Computed values

formula, space group, theory, Mg NQCC (absolute value) [MHz], maximum magnesium nuclear quadrupole resonance (NQR) frequency [MHz], V_zz(In) [×10²¹ V/m²], η_Q(In), In NQCC (absolute value) [MHz], maximum indium nuclear quadrupole resonance (NQR) frequency [MHz]
K3MgIn3Br8, R-3m, r2SCAN+rVV10, 0.140, 0.042, 2.50, 0.61, 46.6, 7.53